First-principles data

[r²SCAN with HSE06 band edges] rock-salt strontia (Fm-3m), Cl-on-O substitution (ClO), growth conditions giving the lowest defect formation energy (remark: further charges may be stable): formation energy (charge +1, Fermi level at VBM) = -2.51 eV, formation energy (charge 0, Fermi level at VBM) = 2.27 eV
[r²SCAN+rVV10 with HSE06 band edges] HgGa4Sb4Te (R3m), Hg vacancy (VHg), growth conditions giving the lowest defect formation energy: formation energy (charge 0, Fermi level at VBM) = 1.07 eV, formation energy (charge -1, Fermi level at VBM) = 1.09 eV, formation energy (charge -2, Fermi level at VBM) = 1.17 eV
[r²SCAN with HSE06 band edges] yttrium trifluoride (YF3) (P63/m), F vacancy (VF), growth conditions giving the lowest defect formation energy: formation energy (charge +1, Fermi level at VBM) = -6.45 eV, formation energy (charge 0, Fermi level at VBM) = 0.86 eV, formation energy (charge -1, Fermi level at VBM) = 9.32 eV, formation energy (charge -2, Fermi level at VBM) = 19.79 eV, formation energy (charge -3, Fermi level at VBM) = 30.30 eV
[r²SCAN with HSE06 band edges] CsPbAsO4 (P21/m), Tl on Pb's site, in the growth that favours it most: formation energy (charge +1, Fermi level at VBM) = -0.89 eV, formation energy (charge 0, Fermi level at VBM) = 1.02 eV, formation energy (charge -1, Fermi level at VBM) = 2.51 eV